DFT results

Task: estimate the DFT-r2SCAN result for Al3 Li4 Sc1 [Im-3m].
Answer: theoretical band-gap energy 0.0 eV